compound	symmetry	theory	minimum plasma energy over polarizations [eV]	principal plasma energy ratio ħω_p,mid/ħω_p,max	solar absorptance of a flat surface [%]	T_vis (daylight, 10 nm thick film) [%]	Q_LSP (−ε′/ε″) at 633 nm	reflectance (633 nm) [%]
Ca3 Hf5 N8	R-3m, #166	r²SCAN	4.75	1	53	93	0.00	4
Li2 N4 Zr3	R-3m, #166	r²SCAN	0.78	1	40	78	2.40	82
Cu2 Se5 Zn3	R3m, #160	r²SCAN	0.71	1	65	90	0.00	5